## Sr2ZrTiO6 (space group P4/mmm)
PBEsol results
conventional cell volume: 129.7 Å³
number of formula units Z: 1

## K2AuI2Br3 (space group P1)
HSE06 results
unit cell volume: 317.0 Å³
number of formula units Z: 1

## BaSrAl4O8 (space group P1)
MACE-MPA-0 (machine-learned potential) results
volume of the unit cell (14 atoms): 209.4 Å³
volume per atom: 14.96 Å³

## CdS (space group C2)
PBEsol results
volume of the conventional unit cell: 262.3 Å³
number of formula units Z: 6